{"formula": "BaUS3", "sg": "Imma", "xc": "HSE06 hybrid DFT", "theoretical band gap [eV]": 2.08}
{"formula": "Mg3MoP4", "sg": "Pmn21", "case": "-0.5% uniaxial strain parallel to [100]", "xc": "HSE06 hybrid DFT", "theoretical band gap [eV]": 1.24}
{"formula": "Li2Cu3SbO8", "sg": "R-3", "xc": "HSE06 hybrid DFT", "theoretical band gap [eV]": 2.05}
{"formula": "RbCrUO6(NO3)", "sg": "P21/c", "xc": "HSE06 hybrid DFT", "theoretical band gap [eV]": 3.94}
{"formula": "Eu3In2P4", "sg": "Pnnm", "case": "on the r2SCAN+rVV10 structure", "xc": "HSE06 hybrid DFT", "theoretical band gap [eV]": 0.26, "measured": "band gap = 0.5 eV (approximate, from Eg/2kT fit over 130-300 K, resistivity vs temperature)"}
{"formula": "monoclinic hafnium dioxide", "xc": "HSE06 hybrid DFT", "theoretical band gap [eV]": 5.68, "measured": "band gap = 6.0 eV (monoclinic, approximate)"}
{"formula": "TiAuAl", "sg": "F-43m", "xc": "r2SCAN meta-GGA", "theoretical band gap [eV]": 0.85}
{"formula": "Mg2AsN3", "sg": "Cmc21", "case": "start: r²SCAN", "xc": "GW (G0W0@r2SCAN)", "theoretical band gap [eV]": 4.71}
{"formula": "ScAlCO", "sg": "P63mc", "xc": "HSE06 hybrid DFT", "theoretical band gap [eV]": 2.20}
{"formula": "HgS", "sg": "Pmmn", "xc": "HSE06 hybrid DFT", "theoretical band gap [eV]": 0.76, "measured": "HgS (P3121): band gap = 2.1 eV (red form)"}
{"formula": "Bi2Se2S", "sg": "R-3m", "xc": "GW (G0W0@r2SCAN)", "theoretical band gap [eV]": 0.86}
{"formula": "HfCoPt6", "sg": "P4/mmm", "xc": "r2SCAN meta-GGA", "theoretical band gap [eV]": 0.00}
{"formula": "Cd2Zn4S2TeSe3", "sg": "Cm", "case": "-1% uniaxial strain along [001]", "xc": "HSE06 hybrid DFT", "theoretical band gap [eV]": 1.81}
{"formula": "Y2Mg3C3", "sg": "P21/m", "case": "ISPIN = 1", "xc": "r2SCAN meta-GGA", "theoretical band gap [eV]": 0.00}
{"formula": "beta-GaS", "sg": "P63/mmc", "case": "+3.38% shear strain between [1-100] and [11-20]", "xc": "rSCAN", "theoretical band gap [eV]": 1.90, "measured": "unstrained GaS (P63/mmc): band gap = 2.5 eV"}
{"formula": "Ba2PbGeO6", "sg": "P21", "xc": "evGW0@PBEsol", "theoretical band gap [eV]": 3.49}
{"formula": "FrVCl3", "sg": "P63/mmc", "xc": "HSE06 hybrid DFT", "theoretical band gap [eV]": 4.37}
{"formula": "Sr4Al6CrO16", "sg": "I-4m2", "xc": "r2SCAN meta-GGA", "theoretical band gap [eV]": 2.81}
{"formula": "V6WMn2", "sg": "C2/m", "xc": "r2SCAN meta-GGA", "theoretical band gap [eV]": 0.00}
{"formula": "LaPdIn5", "sg": "P4/mmm", "xc": "GGA-PBEsol", "theoretical band gap [eV]": 0.00}
{"formula": "CaLaMgTaO6", "sg": "Pc", "xc": "r2SCAN meta-GGA", "theoretical band gap [eV]": 4.71}
{"formula": "Al3AsSb2", "sg": "P3m1", "case": "at 0.5 GPa", "xc": "DD-PBE0", "theoretical band gap [eV]": 0.86}
{"formula": "In5N3P2", "sg": "R-3m", "xc": "HSE06 hybrid DFT", "theoretical band gap [eV]": 0.00}
{"formula": "GaF3", "sg": "R-3c", "xc": "GGA-PBEsol", "theoretical band gap [eV]": 5.02, "measured": "band gap = 9.8 eV"}